DFT results

r2SCAN with HSE06 band edges gives S_{O} in cubic zirconium oxide sulfide (remark: further charges may be stable) a transition level above valence band (+4/+2) of 0.44 eV, a transition level below conduction band (+4/+2) of 3.10 eV, a transition level above valence band (+2/+1) of 0.79 eV, a transition level below conduction band (+2/+1) of 2.75 eV, a transition level above valence band (+1/0) of 0.85 eV and a transition level below conduction band (+1/0) of 2.69 eV. r2SCAN+rVV10 with HSE06 band edges gives V_{Bi} in monoclinic BiScS3 (space group P21/m, no. 11) (remark: further charges may be stable) a transition level above valence band (+3/+1) of 0.06 eV, a transition level below conduction band (+3/+1) of 1.76 eV, a transition level above valence band (+1/-1) of 0.66 eV, a transition level below conduction band (+1/-1) of 1.15 eV, a transition level above valence band (-1/-3) of 0.92 eV and a transition level below conduction band (-1/-3) of 0.90 eV.